Simulation summary

Q: What does DFT (LDA) give for Sc7Mg (P-6m2)?
A: The volume of the unit cell (8 atoms) is 178.6 Å³ and the volume per atom is 22.33 Å³.